{"formula": "orthorhombic ScZrGe₄", "sg": "Amm2", "xc": "r²SCAN", "Sc 3d partial density of states at the Fermi level per eV per Sc atom": 0.44, "Zr 4d partial density of states at the Fermi level per eV per Zr atom": 0.42, "Ge 4s partial density of states at the Fermi level per eV per Ge atom": 0.019, "Ge 4p partial density of states at the Fermi level per eV per Ge atom": 0.16}
{"formula": "orthorhombic GaBNP", "sg": "Pmc2₁", "case": "uniaxial [100] strain of -2.4%", "xc": "r²SCAN", "computed VBM–CBM gap [eV]": 0.62}
{"formula": "cubic La₃AlO", "sg": "Pm-3m", "case": "[110], [001] shear strain component = +2.25%", "xc": "PET-MAD-S 1.6 (machine-learned potential)", "elastic strain energy [meV atom⁻¹]": 1.646, "shearing stress [GPa]": 0.912}
{"formula": "TiNb6Mo", "sg": "Cmmm", "xc": "r²SCAN", "incompressibility K [GPa]": 172}
{"formula": "triclinic C₂₀Cl₁₄N₄", "sg": "P-1", "case": "at 3 GPa", "xc": "HSE12", "computed minimum direct band gap [eV]": 2.306}
{"formula": "monoclinic Sr₃Pd₃Cu", "sg": "C2/m", "xc": "r²SCAN", "product of resistivity and electron mean free path along the least favourable axis [×10⁻¹⁶ Ω m²]": 42.8}
{"formula": "tetragonal Sr₄PtAu", "sg": "P4/mmm", "xc": "PBEsol", "elastic stiffness constant C33 [GPa]": 67.28, "elastic stiffness constant C44 [GPa]": 3.62, "direction-averaged Drude plasma frequency [eV]": 3.221, "basal-plane Drude plasma energy ħω_p [eV]": 3.203, "c-axis Drude plasma frequency [eV]": 3.259, "direction-averaged ρλ [10⁻¹⁶ Ω m²]": 23.16}
{"formula": "rhombohedral RbSr₂TlI₆", "sg": "R3", "xc": "HSE06+BSE", "exciton binding energy (lowest direct state) [eV]": 0.806, "lowest optically allowed excitonic transition energy [eV]": 3.939, "index of refraction n at a wavelength of 589 nm accounting for electron-hole attraction": 2.162}